Calculated properties

compound  space group  system  functional  remark  S at carrier concentration 1e+18 cm⁻³ and T = 300 K [μV/K]  S at carrier concentration 1e+19 cm⁻³ and T = 300 K [μV/K]  S at carrier concentration 1e+20 cm⁻³ and T = 300 K [μV/K]  S at carrier concentration 1e+21 cm⁻³ and T = 300 K [μV/K]
Ca$_{2}$Pt$_{3}$O$_{8}$  R-3m  holes in the valence band  HSE06 + SOC  -  646  448  254  91
hexagonal ZnIn$_{2}$S$_{4}$  P-3m1  holes in the valence band  r²SCAN + SOC  The undoped crystal's own electrons and holes change the coefficient by 10 μV/K or more up to 10¹⁹ per cm³ at 600 K and up to 10²⁰ at 900 K, and the second set's often at heavier doping and lower temperature too. Those values, of which some even have their sign reversed, hang on the gap, and on giving electrons and holes the same relaxation time. r2SCAN usually makes a gap too narrow. HSE06 gives these bands a gap of 1.00 eV  679  480  280  79
Au$_{3}$NbTe$_{2}$Se$_{2}$  Cmm2  holes in the valence band  r²SCAN + SOC  The undoped crystal's own electrons and holes change the coefficient by 10 μV/K or more up to 10¹⁸ per cm³ at 900 K, and the second set's often at heavier doping and lower temperature too. Those values hang on the gap, and on giving electrons and holes the same relaxation time. r2SCAN usually makes a gap too narrow. HSE06 gives these bands a gap of 1.46 eV  359  177  81  47
fergusonite TmNbO$_{4}$  -  holes in the valence band  HSE06 hybrid DFT  -  622  424  234  97